Calculated properties

crystal	symmetry	system	theory	remark	surface energy [J/m2]	expt.
alpha-quartz silica	P3$_2$21	(0001) surface, 9.1 Å thin film	DFT-r2SCAN	-	2.59	SiO2 (quartz, P3121): mean surface energy = 0.78 J/m² (powder)
B2 GdZn	-	(210) surface	DFT-r2SCAN	-	1.24	-
alpha-uranyl hydroxide	-	(001) surface, OH-terminated, with O beneath	r²SCAN+rVV10	-	0.59	-
Co$_3$Lu$_2$Ru	P6$_3$/mmc	(10$\bar{1}$3) surface	DFT-r2SCAN	-	1.92	-
MnNbSi	P$\bar{6}$2m	(11$\bar{2}$0) surface	DFT-r2SCAN	-	2.49	-
Nb$_2$O$_6$Ta	P4$_2$/mnm	(100) surface	DFT-PBEsol	perhaps lowered by a distortion	1.14	-
tungsten oxytetrafluoride	I4	(110) surface	DFT-r2SCAN	-	0.04	-
PbPt	P6$_3$/mmc	(10$\bar{1}$0) surface	DFT-r2SCAN	-	0.73	-
GaRhY	Pnma	(010) surface, 6.4 Å thin film	HISS	doubtful: it includes the strain energy of another functional's geometry	1.42	-
V2NiCu	P4/mmm	(110) surface, 8.8 Å film	MACE-MPA-0 (machine-learned potential)	-	2.14	-
CaRuSn	P4/nmm	(100) surface, 13.5 Å thin film	DFT-r2SCAN	-	1.23	-
CdHg$_3$Se$_4$	Pmn2$_1$	(010) surface, Hg$_2$Se$_2$-terminated, with HgCdSe$_2$ beneath	r²SCAN+rVV10	-	0.27	-
GaIr$_2$Mn$_4$Os	Pmm2	(012) surface	DFT-r2SCAN	-	2.29	-
In$_2$O$_{16}$P$_4$Ra$_3$	P2$_1$/c	(102) surface	DFT-r2SCAN	-	0.84	-
TlIn2I3	P-3m1	(10-11) surface	r²SCAN+rVV10	-	0.25	-
Cs2GeCl4Br2	I4/mmm	(101) surface, 11.9 Å film	PET-OMAD-S (machine-learned potential)	-	0.06	-
InMg$_2$PtSr	I4mm	(100) surface, 8.7 Å thin film	r²SCAN+SOC	doubtful: it includes the strain energy of another functional's geometry	0.85	-
InGa3P3As	R3m	(11-20) surface, 9.9 Å film	DFT-PBEsol	-	0.66	-
LaO$_4$Pd$_3$	Pm$\bar{3}$n	(211) surface	DFT-r2SCAN	-	1.15	-
HgSe$_4$Zn$_3$	Pmn2$_1$	(110) surface, HgSe-terminated, with ZnSe beneath	r²SCAN+rVV10	-	0.43	-
CoGaGe	F$\bar{4}$3m	(110) surface, 9.8 Å thin film	PET-OMat-S (machine-learned potential)	-	1.11	-
In$_5$IrRh$_4$	P4/mmm	(101) surface, 12.2 Å thin film	DFT-r2SCAN	-	1.86	-
Cu2BS3(010) slab	Cmc21, no. 36	-	DFT-r2SCAN	-	0.36	-
CdZn3S3Se	Cm	(010) surface, 7.8 Å film	r²SCAN+SOC	doubtful: it includes the strain energy of another functional's geometry	0.42	-
Ir$_3$Mg$_2$Si	P6$_3$/mmc	(10$\bar{1}$3) surface	DFT-r2SCAN	-	1.77	-
NiPdSi$_2$	Pmc2$_1$	(011) surface, non-spin-polarized	DFT-r2SCAN	-	1.63	-
Au2InGa2	P63/mmc	(0001) surface, ending in Ga over Au	DFT-r2SCAN	-	0.80	-
CoNiRu$_2$	P$\bar{6}$m2	(11$\bar{2}$0) surface, 5.2 Å thin film	PET-OMat-S (machine-learned potential)	-	2.66	-
As$_4$Mg	P4$_1$2$_1$2	(102) surface	DFT-r2SCAN	may be polar	0.70	-
LaPd2Ge	Pnma	(010) surface, ending in Pd over LaGe	DFT-r2SCAN	-	1.25	-
BrClNa$_2$Rb$_2$Sb$_2$Sn$_2$	P$\bar{3}$m1	(11$\bar{2}$0) surface	r²SCAN+rVV10	-	0.47	-
dinickel germanide	P6$_3$/mmc	(11$\bar{2}$0) surface, non-spin-polarized	DFT-r2SCAN	-	1.44	-